Calculated properties

According to r2SCAN shifted to the HSE06 gap, monoclinic Ta2CuSr3O9 in C2/m has an index of refraction at 589 nm for light polarized 25° from the c-axis of 1.96, a b-axis refractive index at 589 nm of 1.96 and a n(589 nm) at 27° from the a axis of 1.98.

At the r²SCAN level, orthorhombic Mg2Ba2SeS3 in Pmm2 shows a length of lattice vector a of 4.286 Å, a cell length b of 5.091 Å, a c lattice constant of 9.631 Å, a crystal density of 3.938 g/cm³, an average nearest-neighbor distance of 2.690 Å and a shortest Mg–neighbor distance in the first coordination shell of 2.478 Å.

At the r2SCAN+rVV10 level, hexagonal Ga4Se3S in P63mc shows an E_form of -0.7 eV atom⁻¹.

According to r²SCAN, monoclinic Cu2Pt2Ni in C2/m (remark: metallic, and in good metals electrons carry most of the heat) has a Pugh's ratio B/G of 3.29, a P-wave velocity V_P of 4.44 km/s, a sound velocity v_T (shear mode) of 2.07 km/s, an average speed of sound of 2.33 km/s, a Debye characteristic temperature of 295 K and a κ_L,min of 0.86 W/m-K.